Calculated properties

crystal & space group & theory & V/N [Å³ per atom] \\
\hline
Li2Pd4HgPb & R-3m, no. 166 & r²SCAN & 16.2 \\